Calculated properties

Crystal  Space group  Functional  Transparency bandwidth above the lowest plasmon energy [eV]  Width of the hyperbolic energy window [eV]  Chroma C*  CIE L*  a* value  CIELAB yellow-blue coordinate b*
Mg3Ti3O2N4  P-3m1  r²SCAN  0.12  0.71  16  41  9  -14